crystal & symmetry & theory & remark & result \\
\hline
tetragonal Pd5TlGe & P4/mmm & r2SCAN meta-GGA & - & magnetic moment per formula unit 0.00 μB \\
triclinic MnOs2O8 & P-1 & r2SCAN+rVV10 & - & net magnetic moment 0.00 μB per formula unit \\
LaAuSeS & Pbcm & r2SCAN+rVV10 & - & total spin moment 0.00 μB per formula unit \\
trigonal Ba15Be4O12Te7 & P-3m1 & r2SCAN meta-GGA & - & total spin moment per formula unit 0.00 μB \\
monoclinic SrV(PO4)2 & C2/m & r2SCAN+U & - & net magnetic moment 0.00 μB/formula unit \\
monoclinic Na2SnS3 & C2/c & r2SCAN meta-GGA & - & total spin moment 0.00 μB per formula unit \\
Fe2Co & I4/mmm & r2SCAN meta-GGA & - & magnetic moment 7.43 μB per formula unit \\
orthorhombic YbAg & Cmcm & r2SCAN meta-GGA & - & total magnetization per formula unit 0.00 Bohr magnetons \\
spinel Fe2GeO4 & - & r2SCAN+U & - & magnetic moment per formula unit 0.00 μB \\
cubic MnCo & Pm-3m & r2SCAN meta-GGA & - & magnetic moment per formula unit 5.4 μB \\
orthorhombic BaLaCoO4 & Aea2 & PBE+U & - & total magnetic moment per formula unit 0.00 μB \\
orthorhombic Ta2Si & Pnma & r2SCAN meta-GGA & - & net magnetic moment 0.00 μB/formula unit \\
monoclinic MnCo4In3 & C2/m & HSE06 hybrid DFT & another spin order may be lower & magnetic moment 10.35 μB per formula unit \\
tetragonal Ba2Ir9Al9 & P4/nmm & r2SCAN meta-GGA & - & total magnetic moment 0.00 μB/formula unit \\
LiY2CuTe4 & R3m & r2SCAN+rVV10 & - & total spin moment 0.00 μB/formula unit \\
VBO4 & P3121 & r2SCAN meta-GGA & - & net magnetic moment 0.00 μB per formula unit \\